[PBEsol+D3(BJ)] NaGaH4 in F-43m: harmonic average of the effective mass of holes over crystal directions = 0.651 m₀
[DFT-HSE06] beryllium aluminum oxide (Be₁₅Al₄O₂₁) in P31m, No. 157: theoretical density = 3.26 g/cm3, signed distance to the hull of all other phases (positive above) = 53 meV/atom
[DFT-HSE06] CdZn3O4 in P-43m: κph(300 K) along a from HSE06 Boltzmann transport calculations = 22.18 W/m-K, phononic thermal conductivity κph parallel to the crystallographic b axis at 300 K from the BTE at the HSE06 level = 22.18 W/m-K, lattice thermal conductivity along the c axis at 300 K (BTE, HSE06) = 22.18 W/m-K, mean free path above which phonons carry half of the heat at 300 K (Boltzmann transport, HSE06) = 123.6 nm, isotopically pure mean κL at 300 K (HSE06, BTE) = 23.77 W/m-K, HSE06-BTE ratio of four-phonon to total scattering for heat-conducting modes at T = 300 K = 10.8 %
[optB88-vdW] hafnium tin platinum selenide (HfSnPtSe₆) in R3, No. 146, ultrathin sheet, 2 monolayers: calculated energy band gap = 0.90 eV
[DFT-r2SCAN] Y₃Mg₃PtCuGa in P6̄, No. 174: formation energy from the elements = -0.60 eV per atom
[DFT-r2SCAN] SrCaTi2O6 in I-42m, (100) surface, 8.1 Å film: calculated energy band gap = 2.84 eV
[r2SCAN+rVV10] Ta(110) in contact with TiN(001): separation work = 2.78 J/m2, work of adhesion (limited to the metal's work of cohesion) = 2.78 J/m2, Young's contact angle = 91.5 degrees, vertical distance across the interface = 1.60 Å
[DFT-HSE06] magnesium copper fluoride (MgCuF₄) in P2₁/c, No. 14: length of lattice vector a = 5.460 Å, length of lattice vector b = 4.638 Å, unit-cell parameter c = 5.725 Å, theoretical density = 4.016 g/cm3, conventional-cell β = 110.8 degrees, mean Mg–neighbor distance (6 nearest neighbors) = 2.006 Å
[RPA+ on HSE06's orbitals] SnO2, neutral O vacancy, rutile, charge 0 (remark: this method missed its lab check): defect formation energy (DFE) w.r.t. one half of a free O₂ molecule = 4.78 eV
[DFT-r2SCAN] chromium manganese zinc nitride (Cr₂MnZnN) in Amm2, No. 38: NN Mn–N separation = 1.98 Å, NN Cr–N separation = 1.99 Å, NN Mn–Zn separation = 2.68 Å
[r2SCAN, against HSE06's band edges] CeNBr in P4/nmm, No. 129, sodium interstitial (Naᵢ) (remark: relaxed again to a c axis 13% longer than its try's): donor depth below Ec = 0.40 eV, deepest defect level measured from the nearest band edge = 0.40 eV
[DFT-r2SCAN] YRhInAl₄ intermetallic in P4/mmm, No. 123: main component Vzz of the EFG tensor at Al = 4.50 ×10²¹ V/m², quadrupole asymmetry parameter for aluminum = 0.49, magnitude of the Al quadrupole coupling constant = 15.9 MHz, max. NQR freq. (Al) = 4.58 MHz